Ni2Ru2Rh in C2/m | r2SCAN | ε_2 at 0.5 eV excluding the intraband (Drude) term: 147 | ε_2 at 0.75 eV excluding the intraband (Drude) term: 123 | ε_2 at 1 eV excluding the intraband (Drude) term: 100 | ε_2 at 1.25 eV excluding the intraband (Drude) term: 85 | ε_2 at 1.5 eV excluding the intraband (Drude) term: 73 | ε_2 at 2 eV excluding the intraband (Drude) term: 41
C14 Mg2Lu in #194 | r2SCAN | ε_2 at 3 eV excluding the intraband (Drude) term: 8.5 | ε_2 at 5 eV excluding the intraband (Drude) term: 4.9
ordered Hf0.5Zr0.5NiPdIn in #115 | r2SCAN | ε_2 at 0.5 eV excluding the intraband (Drude) term: 47 | ε_2 at 0.75 eV excluding the intraband (Drude) term: 48 | ε_2 at 1 eV excluding the intraband (Drude) term: 34 | ε_2 at 1.25 eV excluding the intraband (Drude) term: 18 | ε_2 at 1.5 eV excluding the intraband (Drude) term: 12 | ε_2 at 2 eV excluding the intraband (Drude) term: 15
In3NiY2 in #25 | r2SCAN | ε_2 at 3 eV excluding the intraband (Drude) term: 13 | ε_2 at 5 eV excluding the intraband (Drude) term: 7.7
AlPtZr in #190 | r2SCAN | ε_2 at 0.5 eV excluding the intraband (Drude) term: 20 | ε_2 at 0.75 eV excluding the intraband (Drude) term: 33 | ε_2 at 1 eV excluding the intraband (Drude) term: 29 | ε_2 at 1.25 eV excluding the intraband (Drude) term: 30 | ε_2 at 1.5 eV excluding the intraband (Drude) term: 29 | ε_2 at 2 eV excluding the intraband (Drude) term: 28
Ag3Mg3Sc2 in #160 | r2SCAN | ε_2 at 0.5 eV excluding the intraband (Drude) term: 83 | ε_2 at 0.75 eV excluding the intraband (Drude) term: 47 | ε_2 at 1 eV excluding the intraband (Drude) term: 30 | ε_2 at 1.25 eV excluding the intraband (Drude) term: 18 | ε_2 at 1.5 eV excluding the intraband (Drude) term: 11 | ε_2 at 2 eV excluding the intraband (Drude) term: 11
AgCuYLa in #216 | r2SCAN | ε_2 at 3 eV excluding the intraband (Drude) term: 8.0 | ε_2 at 5 eV excluding the intraband (Drude) term: 4.7
Pd4Rh2La2B in #123 | r2SCAN | ε_2 at 0.5 eV excluding the intraband (Drude) term: 19 | ε_2 at 0.75 eV excluding the intraband (Drude) term: 13 | ε_2 at 1 eV excluding the intraband (Drude) term: 6.7 | ε_2 at 1.25 eV excluding the intraband (Drude) term: 4.7 | ε_2 at 1.5 eV excluding the intraband (Drude) term: 10 | ε_2 at 2 eV excluding the intraband (Drude) term: 28